[r²SCAN+rVV10] ZnNiZrSi₂ (space group I-4m2, #119): formation energy = -0.58 eV atom⁻¹
[GGA-PBEsol] AlGa₂PSb₂ (space group Imm2, #44) (remark: without LO-TO splitting): highest-frequency Γ mode without LO–TO splitting = 383 cm-1
[r²SCAN with HSE06 band edges] Fe on In2AsP(110) (remark: this method failed a lab check: a barrier's change between two contacts on one III–V crystal; this method failed a lab check: a barrier's change between two nitrides or other such compounds on Si or Ge): barrier height ΦBn = -0.12 eV, barrier height ΦBp = 0.88 eV
[AM05] InPt₃Mg₄ (space group P4/mmm, #123) (remark: doubtful: it includes the strain energy of another functional's geometry): formation energy = -0.61 eV atom⁻¹
[HSE06 hybrid DFT] Hf4GaN2 (space group Cmcm): computed bandgap = 0.00 eV
[r²SCAN+rVV10] La4GeSb2Se (space group P2/m): imaginary part of the interband dielectric function at 3 eV = 9.4, imaginary part of the interband dielectric function at 5 eV = 9.8
[r2SCAN meta-GGA] Al₃IrLa₃Ge₂ (space group P-62m, #189): colour parameter L* = 76, CIELAB a* (+ red, − green) = -1, CIE 1976 b* coordinate = -2, chroma C* = 2
[r2SCAN meta-GGA] Zn₂Ag₈Ca (space group C2/m, #12): ρλ figure of merit along the worst transport axis = 19.1 ×10⁻¹⁶ Ω m²